rock-salt MgSe (Fm-3m) by LDA -> unit cell volume 156.6 Å³, number of formula units Z 4
MgCa4Te5 (R-3m) by HSE06 -> unit cell volume (hexagonal axes, 30 atoms) 934.4 Å³, volume per atom 31.15 Å³
Ga2La (P6/mmm) by PET-OMat-S (machine-learned potential) -> unit cell volume 72.44 Å³, number of formula units Z 1
AgMg3 (P63/mmc) by r²SCAN -> unit cell volume 158.4 Å³, number of atoms in the cell 8